Computed values

crystal  symmetry  method  result
Y4In2O  I4/mmm  DFT (r2SCAN)  principal component of the electric field gradient at the indium site -3.31 ×10²¹ V/m²; η<sub>Q</sub>(In) 0.00; In quadrupolar coupling constant C<sub>Q</sub> (absolute value) 61.8 MHz; max. NQR freq. (In) 10.3 MHz; principal component of the electric field gradient at the oxygen site 4.07 ×10²¹ V/m²; η<sub>Q</sub>(O) 0.00
Ti<sub>4</sub>MoIr<sub>5</sub>  P4/mmm, tetragonal  DFT (r2SCAN)  principal component of the electric field gradient at the molybdenum site 2.41 ×10²¹ V/m²; η<sub>Q</sub>(Mo) 0.00; Mo quadrupolar coupling constant C<sub>Q</sub> (absolute value) 1.28 MHz; max. NQR freq. (Mo) 0.385 MHz